Computed values

HSE run on LuVPO [Pmma], +1% (100) biaxial strain finished: distance from lutetium to the furthest atom in its first coordination sphere = 2.121 angstrom, ε⊥ (normal to the (100) plane) = -0.520 %